Calculated properties

Compound  Symmetry  Method  Result
Heusler TiCo₂Ge  -  r²SCAN  volume of the conventional unit cell 195.5 Å³; number of formula units Z 4
orthorhombic MoWGeSi₃  Cmcm  r2SCAN+D3(BJ)+SOC  conventional cell volume (24 atoms) 326.2 Å³